Computed values

formula & space group & method & result \\
\hline
PbS2 & Fd-3m, #227 & DFT (PBEsol) & volume of the unit cell (Z = 16) 1232 Å³ \\
FeCo3Ni3 & R3m, #160 & r2SCAN meta-GGA & unit cell volume (hexagonal axes) 226.8 Å³; number of atoms in the cell 21; volume per atom 10.80 Å³ \\
W3MoS8 & P-6m2, #187 & DFT-LDA & cell volume (12 atoms) 204.4 Å³ \\
Ta2P2SO & P-1 & DFT (PBEsol) & conventional cell volume (Z = 2) 179.8 Å³; volume per atom 14.98 Å³ \\
WRhNi2 & P4/mmm, #123 & HSE06 hybrid DFT & volume of the unit cell (4 atoms) 49.69 Å³ \\
MgSc2S4 thiospinel & - & r2SCAN+rVV10 & unit cell volume 1201 Å³; number of atoms in the cell 56; volume per atom 21.45 Å³ \\
Co2CuAl5 & Pm, #6 & rSCAN & unit cell volume (Z = 1) 103.3 Å³ \\
Al7N2P5 & R3m & GFN1-xTB (tight binding) & unit cell volume (hexagonal axes) 800.8 Å³; number of atoms in the cell 42 \\
ScCu2GaO4 & C2/m, #12 & DFT-LDA & cell volume V 184.3 Å³; number of atoms in the cell 16 \\
AlTe & C2/m & PET-MAD-S 1.6+D3(BJ) (machine-learned potential) & unit-cell volume 250.3 Å³; number of formula units Z 4; volume per atom 31.29 Å³ \\
BaMnO3 & P-6m2, #187 & r2SCAN meta-GGA & cell volume V (30 atoms) 387.3 Å³; volume per atom 12.91 Å³ \\
BN & R3m, #160 & r2SCAN meta-GGA & unit cell volume (hexagonal axes, 30 atoms) 176.7 Å³ \\
Sc2AsTe & C2/m, #12 & DFT (PBEsol) & unit cell volume 176.6 Å³; number of atoms in the cell 8; volume per atom 22.08 Å³ \\
Zr6MnSn2 & P-62m, #189 & HSE06 hybrid DFT & cell volume 192.3 Å³; number of atoms in the cell 9; volume per atom 21.37 Å³ \\
matlockite (PbFCl) & - & DFT (PBE) & conventional cell volume 127.1 Å³; number of atoms in the cell 6 \\
MnPd4Cu4 & I4/mmm & DFT (PBEsol) & cell volume V 234.8 Å³; number of formula units Z 2; volume per atom 13.04 Å³ \\
Mg4Nb2Pd3Au3 & I4/mmm & HSE06 hybrid DFT & unit cell volume 396.6 Å³; number of formula units Z 2 \\
α-NiS & P63/mmc & SevenNet-0 (machine-learned potential) & volume of the unit cell 53.09 Å³; number of formula units Z 2; volume per atom 13.27 Å³ \\
RaMnH9 & P63/mmc, #194 & r2SCAN meta-GGA & unit cell volume 220.0 Å³; number of formula units Z 2 \\
Na2CuAs & Cmcm, #63 & DFT (PBE) & unit cell volume (Z = 4) 342.2 Å³ \\
MoAu3Ni & C2/c & PET-OMat-S (machine-learned potential) & unit cell volume 321.2 Å³; number of atoms in the cell 20 \\
MnNi6As & P4/mmm, #123 & r2SCAN meta-GGA & unit cell volume (Z = 1) 89.76 Å³; volume per atom 11.22 Å³ \\
Ba3Ca & Fm-3m, #225 & HSE06 hybrid DFT & unit cell volume 968.1 Å³; number of atoms in the cell 16 \\
Sr2PdAg3Ga4 & P-4m2, #115 & PET-MAD-S 1.6 (machine-learned potential) & cell volume 214.1 Å³; number of formula units Z 1 \\